{"compound": "InS", "space_group": "Fm-3m", "method": "GGA-PBEsol", "unit cell volume (8 atoms) [Å³]": 174.3, "volume per atom [Å³]": 21.79}
{"compound": "β-cristobalite SiO2", "space_group": "I-42d", "method": "GGA-PBEsol", "volume of the unit cell (12 atoms) [Å³]": 184.0, "volume per atom [Å³]": 15.33}
{"compound": "ScGe2SbSe5", "space_group": "P3m1, no. 156", "method": "rev-vdW-DF2", "unit cell volume (9 atoms) [Å³]": 216.1}
{"compound": "Sr2Pd6Sn", "space_group": "C2/m", "method": "GGA-PBEsol", "unit-cell volume (18 atoms) [Å³]": 352.4, "volume per atom [Å³]": 19.58}
{"compound": "Lu6NbO12", "space_group": "R-3, no. 148", "method": "MS-PBEl", "cell volume V (hexagonal axes) [Å³]": 741.6, "number of atoms in the cell": 57}
{"compound": "PdIrGe2", "space_group": "Pmc2_1, no. 26", "method": "HSE", "unit cell volume (8 atoms) [Å³]": 125.5}
{"compound": "SrCu2SiSe2Te2", "space_group": "C2", "method": "r²SCAN+rVV10", "volume of the unit cell (16 atoms) [Å³]": 405.9, "volume per atom [Å³]": 25.37}
{"compound": "K2NiI4", "space_group": "P-1, no. 2", "method": "r²SCAN+U+rVV10", "conventional cell volume [Å³]": 547.1, "number of atoms in the cell": 14, "volume per atom [Å³]": 39.08}
{"compound": "Pb2Bi2Te5", "space_group": "Cm", "method": "PET-MAD-S 1.6 (machine-learned potential)", "unit-cell volume [Å³]": 663.9, "number of formula units Z": 2}
{"compound": "LaRuCo2", "space_group": "C2/m, no. 12", "method": "HSE", "remark": "doubtful", "unit-cell volume [Å³]": 156.9, "number of atoms in the cell": 8, "volume per atom [Å³]": 19.62}
{"compound": "Ca2Pd3P4", "space_group": "I4/mmm", "method": "r²SCAN", "unit cell volume (36 atoms) [Å³]": 653.4}
{"compound": "Na2HgO2", "space_group": "I4/mmm, no. 139", "method": "GGA-PBE", "volume of the unit cell [Å³]": 161.1, "number of formula units Z": 2, "volume per atom [Å³]": 16.11}